| formula | space group | method | result |
|---|---|---|---|
| boron subarsenide (B6As) | - | PBE | cell volume (hexagonal axes) 391.0 Å³; number of atoms in the cell 42 |
| K4Br3Cl | Imm2 | MS0 | unit cell volume 697.2 Å³; number of atoms in the cell 16 |
| monoclinic VTaO5 | P2/m | revPBE | unit-cell volume 233.1 Å³; number of formula units Z 2; volume per atom 16.65 Å³ |
| orthorhombic GaHg2CuS4 | Ama2 | r²SCAN | unit-cell volume (32 atoms) 704.4 Å³ |
| rhombohedral Pb2Mg2As3P | R3m | PBEsol | unit-cell volume (hexagonal axes) 676.4 Å³; number of formula units Z 3; volume per atom 28.18 Å³ |
| orthorhombic In6AgZnAu4Y4Cd2 | Imm2 | SevenNet-l3i5 (machine-learned potential) | unit cell volume (36 atoms) 819.4 Å³ |
| tetragonal GaTi2Mg | I-4m2 | LDA | volume of the conventional unit cell 129.6 Å³; number of formula units Z 2 |
| NaKNiF4 | I4mm | PBEsol | cell volume (Z = 2) 193.6 Å³ |
| Ga2NP | P3m1 | PET-OMat-S (machine-learned potential) | unit cell volume (4 atoms) 64.49 Å³ |
| cubic Sn2Sc6N | Fm-3m | MACE-MPA-0 (machine-learned potential) | unit cell volume (Z = 4) 737.8 Å³ |
| orthorhombic Ga6RhRu5 | Immm | r²SCAN | volume of the unit cell (Z = 2) 323.3 Å³ |
| orthorhombic K3CsP2O6F2 | Pmn21 | r²SCAN | unit cell volume 495.1 Å³; number of formula units Z 2 |
| hexagonal Al3NdC3 | P63/mmc | r²SCAN | cell volume 184.2 Å³; number of formula units Z 2 |
| Mo2ZrS3Te3 | P3m1 | rVV10 | unit cell volume 213.6 Å³; number of formula units Z 1; volume per atom 23.73 Å³ |
| monoclinic NbTaSe2Te2 | Cm | PBE+D3(BJ) | unit cell volume 279.8 Å³; number of formula units Z 2; volume per atom 23.32 Å³ |
| tetragonal Al3CuPt | I4mm | PET-OMat-S (machine-learned potential) | conventional cell volume 147.1 Å³; number of atoms in the cell 10 |